We ran a learned potential, quasi-harmonic to first order, at constant pressure, on a structure that the potential relaxed and DFT didn't on B6Mg2Ni9Zr (C222) and found that its constant-pressure heat capacity at room temperature from a machine-learning potential is 369 J/(mol K).
We ran PET-OMAD-S (machine-learned potential) on AgAl (I4_1/amd) and found that its wavenumber of the lowest-lying optical phonon at the Brillouin zone centre (negative if imaginary) is 109.1 1/cm, its average linear thermal expansion coefficient at room temperature is 25.26 10⁻⁶/K, its basal-plane linear expansion coefficient α_⊥ at room temperature is 29.89 10⁻⁶/K, its linear expansion coefficient α_∥c at room temperature is 16.00 10⁻⁶/K, its Grüneisen constant γ at room temperature is 3.083 and its C_P(T = 300 K) is 50.48 J/(mol K).
We ran DFT-PBEsol on BaClI (P4/nmm) and found that its wavenumber of the lowest-lying optical phonon at the Brillouin zone centre (negative if imaginary) is 51.27 1/cm, its average linear thermal expansion coefficient at room temperature is 26.54 10⁻⁶/K, its basal-plane linear expansion coefficient α_⊥ at room temperature is 33.29 10⁻⁶/K, its linear expansion coefficient α_∥c at room temperature is 13.03 10⁻⁶/K, its Grüneisen constant γ at room temperature is 1.944 and its C_P(T = 300 K) is 76.47 J/(mol K).
When AgAlTe2 (I-42d) is calculated with DFT-PBEsol, the wavenumber of the lowest-lying optical phonon at the Brillouin zone centre (negative if imaginary) is 32.45 1/cm, the average linear thermal expansion coefficient at room temperature is 5.448 10⁻⁶/K, the Grüneisen constant γ at room temperature is 0.624, the C_P(T = 300 K) is 94.68 J/(mol K) and the entropy (298.15 K) is 166.28 J/(mol K).
When face-centered cubic Hf is calculated with DFT-PBEsol, the average linear thermal expansion coefficient at room temperature is 7.552 10⁻⁶/K, the Grüneisen constant γ at room temperature is 1.252, the C_P(T = 300 K) is 25.77 J/(mol K) and the entropy (298.15 K) is 48.37 J/(mol K). As measured, Hf (P63/mmc) has a linear thermal expansion coefficient of 6.1 10⁻⁶/K (273 to 373 K), a Grüneisen parameter of 0.98 and a standard entropy of 44 J/(mol K) (298 K). As measured, Hf (phase not stated) has a heat capacity of 6.15 cal/(mol K) (298.15 K, contains 2.8% Zr, drop calorimetry).
When AsNa3 (P6_3/mmc) is calculated with DFT-PBEsol, the entropy (298.15 K) is 158.44 J/(mol K). In the lab, it shows a standard entropy of 130 J/(mol K) (single crystal, 298.15 K).
When KNbS2 (P63/mmc) is calculated with PET-OMAD-S (machine-learned potential), the entropy (298.15 K) is 107.52 J/(mol K).
When KCdP (P63/mmc) (element: K) is calculated with r2SCAN, harmonic, at constant volume, the C_v (r2SCAN, harmonic, T = 298 K) is 71.1 J/(mol K).